Computed values

* gamma-magnesium orthogermanate: DFT-r2SCAN density 4.395 g/cm³, mean distance to the nearest neighbour 1.864 Å, lattice constant a 8.242 Å, mean distance from Ge to its 4 nearest neighbours 1.786 Å; vs lab value: density = 4.38 g/cm³ (spinel), a = 8.25 Å (spinel, neutron powder diffraction)
* ordered In₀.₅Ga₁.₅BAs₃ (space group Pm, no. 6), phosphorus atom occupying an arsenic lattice site (P(As)) (site 3 of 6), 1/12 substitution: DFT-r2SCAN lattice constant a 6.677 Å, lattice constant b 3.843 Å, lattice constant c 9.547 Å, mean distance from the doped site to its 4 nearest neighbours 2.363 Å, change in volume per atom -1.077 %
* Zr2Sn3 (space group C2/m): DFT-r2SCAN permittivity at 633 nm (ε1) 5.0, permittivity at 633 nm (ε2) 29
* Pr₄Mg₅Ge₆ (space group Cmc2₁, no. 36): DFT-r2SCAN shear modulus 48 GPa, Young's modulus 116 GPa